Al(111) deposited on FeB-type ZrSi(210)
functional: r²SCAN+rVV10
work of separation W_sep: 2.32 J/m²
work of adhesion (limited to the metal's work of cohesion): 2.06 J/m²
contact angle: 0 degrees
interface distance d_int: 2.02 Å

YBO3(100) covered by ZnSnSb2(110)
functional: r²SCAN+rVV10
work of separation W_sep: 0.74 J/m²
smallest cross-interface atomic separation: 2.03 Å
interface dipole (ID): 1.64 eV

MnIr(110) covered by Ir3Si4(100)
functional: r²SCAN+rVV10
work of separation W_sep: 4.21 J/m²
smallest cross-interface atomic separation: 2.26 Å
ΔΦ (film relative to the substrate): -0.293 eV

Im-3m Na(100) on P4/nmm ZrSiSe(001)
functional: r²SCAN+rVV10
work of separation W_sep: 0.782 J/m²
smallest cross-interface atomic separation: 2.81 Å
ΔΦ (film relative to the substrate): -2.28 eV

Ir(111) covered by YSi(010), lattice match 4
functional: r²SCAN+rVV10
work of separation W_sep: 3.34 J/m²
smallest cross-interface atomic separation: 2.40 Å
ΔΦ (film relative to the substrate): -3.11 eV

YNiBi(110) covered by Ti3B4(001)
functional: r²SCAN+rVV10
remark: this method failed a lab check: work of separation
work of separation W_sep: 2.35 J/m²

Fm-3m LaN(100) on Pm-3m BaSnO3(100)
functional: r²SCAN+rVV10
work of separation W_sep: 1.62 J/m²
smallest cross-interface atomic separation: 2.32 Å
interface dipole (ID): -1.54 eV

SrNbO3(010) covered by ScSe(100)
functional: r²SCAN+rVV10
work of separation W_sep: 1.81 J/m²
smallest cross-interface atomic separation: 2.17 Å
ΔΦ (film relative to the substrate): 0.914 eV